At the r²SCAN+SOC level, cubic Ca3HgF8 (No. 221) shows a spin-splitting energy ΔE (VB) of 0.00 meV, a linear-in-k valence-band spin-splitting parameter of 0.00 eV Å, a conduction-band spin splitting of 0.00 meV and a conduction-band spin-splitting constant α of 0.00 eV Å.
At the PET-OMat-S (machine-learned potential) level, tetragonal Hf5ScRh4 (No. 123) shows a mean atomic volume of 18 Å3/atom.
According to r²SCAN, cubic perovskite gadolinium aluminate has a net magnetization of 0.0 μ_B/atom.
At the r²SCAN+rVV10 level, trigonal Pr2TeS2 (No. 164) shows a sulfur 3p band centre (filled states only, valence band top at zero) of -2.31 eV.